Calculated properties

Ca2PCl [Fd-3m] | HSE06 | mean atomic volume: 25.8 Å3/atom
Hg2Cd3S2Te3 [R3m, #160] | r2SCAN | mean atomic volume: 31.3 Å3/atom